SrCaLi2P2 (P-3m1)
functional: PBEsol
cell volume: 120.2 Å³
number of formula units Z: 1
volume per atom: 20.03 Å³

alpha-Ta5Si3 (I4/mcm)
functional: AM05
cell volume (32 atoms): 497.6 Å³